Q: What does r2SCAN meta-GGA give for TiCd (#221)?
A: The volume of the unit cell is 37.02 Å³ and the number of atoms in the cell is 2.

Task: estimate the TPSS result for Pb2SSe (#166).
Answer: volume of the unit cell (hexagonal axes) 338.9 Å³ and number of formula units Z 3

Task: estimate the DFT (PBEsol) result for Li2SrTe2 (#164).
Answer: volume of the unit cell 139.9 Å³, number of atoms in the cell 5 and volume per atom 27.98 Å³

Task: estimate the r2SCAN meta-GGA result for Fe7Al (#229).
Answer: volume of the unit cell 190.6 Å³ and number of atoms in the cell 16

Task: estimate the r2SCAN+rVV10 result for SnN2O6 (#4).
Answer: volume of the unit cell 878.4 Å³ and number of formula units Z 8

Task: estimate the CHGNet 0.3.0 (machine-learned potential) result for Mo3WSi8 (#71).
Answer: volume of the unit cell 326.9 Å³, number of formula units Z 2 and volume per atom 13.62 Å³

Task: estimate the HSE06 hybrid DFT result for Ag4SrP2 (R-3m).
Answer: volume of the unit cell (hexagonal axes, 21 atoms) 420.0 Å³

Task: estimate the DFT-LDA result for ilmenite CdTiO3 (R-3).
Answer: volume of the unit cell (hexagonal axes) 340.7 Å³, number of formula units Z 6 and volume per atom 11.36 Å³

Q: What does r2SCAN meta-GGA give for Ca4SiGeO8 (#65)?
A: The volume of the unit cell is 312.3 Å³ and the number of formula units Z is 2.

Task: estimate the r2SCAN meta-GGA result for BeCu2TiSe4 (I-42m).
Answer: volume of the unit cell (16 atoms) 328.3 Å³

Q: What does r2SCAN meta-GGA give for HfTi2Ge (#86)?
A: The volume of the unit cell (32 atoms) is 581.1 Å³.

Q: What does r2SCAN meta-GGA give for YNiP (#194)?
A: The volume of the unit cell (Z = 4) is 202.2 Å³.

Q: What does r2SCAN meta-GGA give for HfNi4As2 (#136)?
A: The volume of the unit cell is 182.3 Å³, the number of atoms in the cell is 14 and the volume per atom is 13.02 Å³.

Task: estimate the DFT (PBEsol) result for LiCu2TaSeS3 (#46).
Answer: volume of the unit cell 725.0 Å³ and number of atoms in the cell 32

Task: estimate the HISS result for NbRu3 (#194).
Answer: volume of the unit cell 113.0 Å³ and number of formula units Z 2

Q: What does MACE-MPA-0 (machine-learned potential) give for CoAl2 (#63) (remark: doubtful: it relaxed to a cell whose proportions differ from the given one's by over 8%)?
A: The volume of the unit cell is 152.6 Å³ and the number of atoms in the cell is 12.